{"compound": "AgNaS", "space_group": "P4/nmm", "method": "revTPSS", "unit cell volume (Z = 2) [Å³]": 117.0, "volume per atom [Å³]": 19.49}
{"compound": "Ni7Pt", "space_group": "P-6m2", "method": "EAM (force field)", "unit cell volume [Å³]": 88.96, "number of atoms in the cell": 8, "volume per atom [Å³]": 11.12}
{"compound": "GaNi3NaO5", "space_group": "P21/m", "method": "r²SCAN", "unit cell volume [Å³]": 191.0, "number of atoms in the cell": 20}
{"compound": "In7Pd2Y3", "space_group": "R-3m", "method": "MACE-MPA-0 (machine-learned potential)", "unit cell volume (hexagonal axes) [Å³]": 854.6, "number of formula units Z": 3}
{"compound": "InAlCoZr3Hf3", "space_group": "P-6", "method": "GGA-PBEsol", "unit cell volume (Z = 1) [Å³]": 178.0}
{"compound": "SrLaF5", "space_group": "P4/mmm", "method": "SevenNet-l3i5 (machine-learned potential)", "unit cell volume (7 atoms) [Å³]": 104.1, "volume per atom [Å³]": 14.87}
{"compound": "NiTiSi4", "space_group": "R-3m", "method": "r2SCAN+rVV10", "unit cell volume (hexagonal axes, 18 atoms) [Å³]": 261.6, "volume per atom [Å³]": 14.53}
{"compound": "BiAuTe", "space_group": "C2/c", "method": "HSE", "unit cell volume (Z = 8) [Å³]": 708.3, "volume per atom [Å³]": 29.51}
{"compound": "CuOCl", "space_group": "Pna21", "method": "SevenNet-l3i5+D3(BJ) (machine-learned potential)", "unit cell volume (Z = 16) [Å³]": 816.8}
{"compound": "GeSb2Se4", "space_group": "I-4m2", "method": "GGA-PBE", "unit cell volume [Å³]": 378.9, "number of atoms in the cell": 14}
{"compound": "GeBPO5", "space_group": "P212121", "method": "r2SCAN+rVV10", "unit cell volume (32 atoms) [Å³]": 421.8}
{"compound": "Ti6BC3", "space_group": "Amm2", "method": "LDA", "unit cell volume [Å³]": 205.9, "number of atoms in the cell": 20}
{"compound": "InNbHf2", "space_group": "P4/mmm", "method": "MACE-MPA-0 (machine-learned potential)", "unit cell volume [Å³]": 84.31, "number of atoms in the cell": 4, "volume per atom [Å³]": 21.08}
{"compound": "Cd4Se3S", "space_group": "P-43m", "method": "SCAN", "unit cell volume [Å³]": 222.5, "number of formula units Z": 1}
{"compound": "Ti2Ge", "space_group": "I4/mmm", "method": "r2SCAN+SOC", "unit cell volume (12 atoms) [Å³]": 193.8}
{"compound": "In2YRbI6", "space_group": "R3", "method": "r²SCAN", "unit cell volume (hexagonal axes) [Å³]": 1448, "number of formula units Z": 3}
{"compound": "Sc4AgAl3", "space_group": "I4/mmm", "method": "HSE", "unit cell volume (16 atoms) [Å³]": 314.7}
{"compound": "AlNdSrGeO6", "space_group": "R3", "method": "r²SCAN", "unit cell volume (hexagonal axes, 30 atoms) [Å³]": 324.6}
{"compound": "LuScC", "space_group": "R-3m", "method": "r²SCAN", "unit cell volume (hexagonal axes) [Å³]": 1374, "number of atoms in the cell": 72}
{"compound": "Sc4GeSe2O", "space_group": "P2/m", "method": "MACE-MPA-0 (machine-learned potential)", "unit cell volume (8 atoms) [Å³]": 146.5}
{"compound": "Zn5HgS5Se", "space_group": "P3m1", "method": "PET-OMAD-S (machine-learned potential)", "unit cell volume (12 atoms) [Å³]": 248.1, "volume per atom [Å³]": 20.67}
{"compound": "Ge4HfSnO8", "space_group": "P2/m", "method": "r²SCAN", "unit cell volume [Å³]": 202.0, "number of formula units Z": 1, "volume per atom [Å³]": 14.43}
{"compound": "GaIn5P4Sb2", "space_group": "Pm", "method": "GGA-PBEsol", "unit cell volume [Å³]": 327.9, "number of formula units Z": 1}
{"compound": "orthorhombic magnesium germanium nitride", "method": "r²SCAN", "unit cell volume [Å³]": 187.8, "number of atoms in the cell": 16}
{"compound": "AgTa", "space_group": "P4/mmm", "method": "HSE", "unit cell volume (Z = 1) [Å³]": 34.84, "volume per atom [Å³]": 17.42}
{"compound": "Y3GaN4", "space_group": "Pm", "method": "PET-OMAD-S (machine-learned potential)", "unit cell volume (Z = 1) [Å³]": 124.8, "volume per atom [Å³]": 15.60}
{"compound": "SbNbO4", "space_group": "Cmc21", "method": "PET-OMAD-S (machine-learned potential)", "unit cell volume [Å³]": 330.3, "number of atoms in the cell": 24}
{"compound": "Pb2SeTe", "space_group": "R-3m", "method": "GGA-PBE", "unit cell volume (hexagonal axes) [Å³]": 391.0, "number of atoms in the cell": 12, "volume per atom [Å³]": 32.58}
{"compound": "In2Cu2SeSTe2", "space_group": "C2", "method": "HSE", "unit cell volume [Å³]": 427.8, "number of formula units Z": 2, "volume per atom [Å³]": 26.74}
{"compound": "2H-SiC", "space_group": "P63mc", "method": "PBE+D3(BJ)", "unit cell volume [Å³]": 41.74, "number of formula units Z": 2}
{"compound": "C20H8Br2O2", "space_group": "P21/c", "method": "r2SCAN+rVV10", "unit cell volume (64 atoms) [Å³]": 705.3}
{"compound": "Mo2Ge", "space_group": "P-31m", "method": "r²SCAN", "remark": "doubtful: it relaxed to a cell whose proportions differ from the given one's by over 8%", "unit cell volume (Z = 3) [Å³]": 167.2}